Computed values

When H4O6P2Sr (space group P-1) is calculated with r²SCAN+rVV10, the isochoric heat capacity CV at T = 50 K is 38 J/(mol K), the isochoric heat capacity CV at T = 100 K is 86 J/(mol K), the isochoric heat capacity CV at T = 200 K is 136 J/(mol K), the isochoric heat capacity CV at T = 298 K is 173 J/(mol K), the isochoric heat capacity CV at T = 600 K is 242 J/(mol K) and the isochoric heat capacity CV at T = 1000 K is 280 J/(mol K).

We ran r²SCAN on MnS4Zr2 (space group C2/m) and found that its distance to the convex hull is 30 meV per atom, its atomization energy per atom is 5.40 eV atom⁻¹, its density of states at the Fermi energy is 0.29 per eV per atom, its bare Sommerfeld coefficient is 4.83 mJ/(mol K²) and its theoretical density is 4.41 g/cm^3.

We ran r²SCAN on antiperovskite Fe3SnN (space group Pm-3m) and found that its distance to the convex hull is 152 meV per atom, its atomization energy per atom is 4.33 eV atom⁻¹, its density of states at the Fermi energy is 0.58 per eV per atom, its bare Sommerfeld coefficient is 6.80 mJ/(mol K²), its theoretical density is 8.32 g/cm^3 and its formation energy E_f calculated with spin–orbit coupling (SOC) is 0.079 eV atom⁻¹.

When BrPtTe2 (space group C2/m) is calculated with r²SCAN+rVV10, the distance to the convex hull is 7 meV per atom, the atomization energy per atom is 3.59 eV atom⁻¹, the density of states at the Fermi energy is 0.03 per eV per atom, the bare Sommerfeld coefficient is 0.28 mJ/(mol K²), the theoretical density is 7.98 g/cm^3 and the formation energy E_f calculated with spin–orbit coupling (SOC) is -0.417 eV atom⁻¹.

We ran r²SCAN on FeMoPt2 (space group I4/mmm) and found that its distance to the convex hull is 79 meV per atom, its atomization energy per atom is 5.68 eV atom⁻¹, its density of states at the Fermi energy is 0.56 per eV per atom, its bare Sommerfeld coefficient is 5.28 mJ/(mol K²), its theoretical density is 15.49 g/cm^3 and its formation energy E_f calculated with spin–orbit coupling (SOC) is -0.257 eV atom⁻¹.

When CuRhTe4 (space group P2/m) (under 2 GPa pressure) is calculated with PBEsol+DMFT, the electronic specific heat coefficient is 5.706 mJ/(mol K²).

We ran r²SCAN on Ti3NiC (space group Cmcm) and found that its distance to the convex hull is 18 meV per atom, its atomization energy per atom is 5.87 eV atom⁻¹, its density of states at the Fermi energy is 0.66 per eV per atom, its bare Sommerfeld coefficient is 7.85 mJ/(mol K²) and its theoretical density is 5.41 g/cm^3.

When amorphous Bi58Nb35Ti7 oxide is calculated with r²SCAN+rVV10 (remark: a learned potential made the glass), the lattice vibrational entropy at 300 K is 2.96 k_B per atom and the zero-point vibrational energy is 59.9 meV per atom.

We ran PBEsol+DMFT on the (010) surface of PtNi3 (space group C2/m) (5.2 Å film) and found that its electronic specific heat coefficient is 85.32 mJ/(mol K²).

We ran PBEsol+DMFT on GaNi2Y (space group P63/mmc) and found that its electronic specific heat coefficient is 5.956 mJ/(mol K²).

When AgFeO3 (space group R-3) is calculated with r²SCAN+U, the distance to the convex hull is 131 meV per atom, the density of states at the Fermi energy is 0.14 per eV per atom, the bare Sommerfeld coefficient is 1.70 mJ/(mol K²) and the theoretical density is 6.23 g/cm^3.

We ran r²SCAN+rVV10 on PdSe4V (space group C2/m) and found that its distance to the convex hull is 52 meV per atom, its atomization energy per atom is 3.90 eV atom⁻¹, its density of states at the Fermi energy is 0.36 per eV per atom, its bare Sommerfeld coefficient is 5.10 mJ/(mol K²) and its theoretical density is 6.38 g/cm^3.

When Ag2AlCa6 (space group Immm) is calculated with r²SCAN, the distance to the convex hull is 24 meV per atom, the atomization energy per atom is 2.63 eV atom⁻¹, the density of states at the Fermi energy is 0.68 per eV per atom, the bare Sommerfeld coefficient is 14.49 mJ/(mol K²) and the theoretical density is 2.87 g/cm^3.

We ran PBEsol+DMFT on Al5RhZr (space group P4/mmm) and found that its electronic specific heat coefficient is 5.376 mJ/(mol K²).

When the (001) surface of Ni5Si (space group Pmmn) (9.8 Å film) is calculated with PBEsol+DMFT, the electronic specific heat coefficient is 35.526 mJ/(mol K²).

When AgCa2Si (space group Fm-3m) is calculated with PBEsol, the lowest zone-centre optic mode frequency (negative when imaginary) is 80.87 cm^-1, the average linear thermal expansion coefficient at 300 K is 16.42 ppm/K, the overall Grueneisen parameter (T = 300 K) is 1.420, the isobaric heat capacity Cp at T = 300 K is 98.28 J/(mol K) and the entropy at 298.15 K is 156.00 J/(mol K).

When NiAl3 (space group Pmmm) is calculated with PBEsol+DMFT, the electronic specific heat coefficient is 3.952 mJ/(mol K²).

We ran PBEsol+DMFT on CCuNb2S2 (space group P3m1) and found that its electronic specific heat coefficient is 4.374 mJ/(mol K²).

When Cr2NPtV (space group P4/mmm) is calculated with r²SCAN, the distance to the convex hull is 81 meV per atom, the atomization energy per atom is 5.07 eV atom⁻¹, the density of states at the Fermi energy is 0.56 per eV per atom, the bare Sommerfeld coefficient is 6.60 mJ/(mol K²), the theoretical density is 10.03 g/cm^3 and the formation energy E_f calculated with spin–orbit coupling (SOC) is -0.650 eV atom⁻¹.

We ran r²SCAN on BaIn9Rh2 (space group P6/mmm) and found that its distance to the convex hull is 1 meV per atom, its atomization energy per atom is 3.33 eV atom⁻¹, its density of states at the Fermi energy is 0.17 per eV per atom, its bare Sommerfeld coefficient is 4.8 mJ/(mol K²) and its theoretical density is 7.73 g/cm^3.

When Ag2InSe4Tl (space group I-4) is calculated with r²SCAN+rVV10, the distance to the convex hull is 31 meV per atom, the atomization energy per atom is 3.12 eV atom⁻¹, the density of states at the Fermi energy is 0.003 per eV per atom, the bare Sommerfeld coefficient is 0.056 mJ/(mol K²), the theoretical density is 6.27 g/cm^3 and the formation energy E_f calculated with spin–orbit coupling (SOC) is -0.351 eV atom⁻¹.

We ran r²SCAN on AlCrLa3S7 (space group P21) and found that its isochoric heat capacity CV at T = 50 K is 74 J/(mol K), its isochoric heat capacity CV at T = 100 K is 167 J/(mol K), its isochoric heat capacity CV at T = 200 K is 247 J/(mol K), its isochoric heat capacity CV at T = 298 K is 272 J/(mol K), its isochoric heat capacity CV at T = 600 K is 292 J/(mol K) and its isochoric heat capacity CV at T = 1000 K is 296 J/(mol K).

We ran r²SCAN on Ga3Pt4SiSr2 (space group P-4m2) and found that its distance to the convex hull is 23 meV per atom, its atomization energy per atom is 4.88 eV atom⁻¹, its density of states at the Fermi energy is 0.52 per eV per atom, its bare Sommerfeld coefficient is 12.3 mJ/(mol K²), its theoretical density is 10.2 g/cm^3 and its formation energy E_f calculated with spin–orbit coupling (SOC) is -0.908 eV atom⁻¹.

When Ag2Au2Ca3 (space group Cmmm) is calculated with r²SCAN, the distance to the convex hull is 96 meV per atom, the atomization energy per atom is 3.20 eV atom⁻¹, the density of states at the Fermi energy is 0.45 per eV per atom, the bare Sommerfeld coefficient is 7.35 mJ/(mol K²), the theoretical density is 7.09 g/cm^3 and the formation energy E_f calculated with spin–orbit coupling (SOC) is -0.514 eV atom⁻¹.

When Ge4IrRh2 (space group C2/m) is calculated with r²SCAN, the distance to the convex hull is 53 meV per atom, the atomization energy per atom is 5.17 eV atom⁻¹, the density of states at the Fermi energy is 0.34 per eV per atom, the bare Sommerfeld coefficient is 5.67 mJ/(mol K²), the theoretical density is 9.43 g/cm^3 and the formation energy E_f calculated with spin–orbit coupling (SOC) is -0.374 eV atom⁻¹.

We ran r²SCAN on Sc3Ni4B4C3 (space group I4/mmm) and found that its distance to the convex hull is 0.0 meV per atom, its atomization energy per atom is 6.19 eV atom⁻¹, its density of states at the Fermi energy is 0.20 per eV per atom, its bare Sommerfeld coefficient is 6.7 mJ/(mol K²) and its theoretical density is 5.15 g/cm^3.

When AgKSe (space group Cmcm) (element: Ag) is calculated with r²SCAN+rVV10, harmonic, at constant volume, the lattice specific heat at 298 K in the harmonic approximation (r2SCAN) is 72.6 J/(mol K).

When Ca2Zn3GaAl4 (space group P-4m2) is calculated with r²SCAN, the distance to the convex hull is 49 meV per atom, the atomization energy per atom is 2.90 eV atom⁻¹, the density of states at the Fermi energy is 0.31 per eV per atom, the bare Sommerfeld coefficient is 7.4 mJ/(mol K²) and the theoretical density is 3.90 g/cm^3.

When BiGeSc4Se2 (space group P2/m) is calculated with r²SCAN, the distance to the convex hull is 62 meV per atom, the atomization energy per atom is 4.77 eV atom⁻¹, the density of states at the Fermi energy is 0.30 per eV per atom, the bare Sommerfeld coefficient is 5.68 mJ/(mol K²), the theoretical density is 5.76 g/cm^3 and the formation energy E_f calculated with spin–orbit coupling (SOC) is -1.348 eV atom⁻¹.

When Br8CsOsRb2 (space group P-1) is calculated with r²SCAN+rVV10, the distance to the convex hull is 82 meV per atom, the atomization energy per atom is 3.00 eV atom⁻¹, the density of states at the Fermi energy is 0.49 per eV per atom, the bare Sommerfeld coefficient is 13.9 mJ/(mol K²), the theoretical density is 4.55 g/cm^3 and the formation energy E_f calculated with spin–orbit coupling (SOC) is -1.100 eV atom⁻¹.

When AsGa3Sb2 (space group P3m1) is calculated with PBEsol, the lowest zone-centre optic mode frequency (negative when imaginary) is 40.48 cm^-1, the average linear thermal expansion coefficient at 300 K is 7.001 ppm/K, the overall Grueneisen parameter (T = 300 K) is 0.797, the isobaric heat capacity Cp at T = 300 K is 142.92 J/(mol K) and the entropy at 298.15 K is 221.88 J/(mol K).

We ran r²SCAN on LaTi2Al20 (space group Fd-3m) and found that its distance to the convex hull is 0.0 meV per atom, its atomization energy per atom is 3.95 eV atom⁻¹, its density of states at the Fermi energy is 0.31 per eV per atom, its bare Sommerfeld coefficient is 17.0 mJ/(mol K²) and its theoretical density is 3.27 g/cm^3.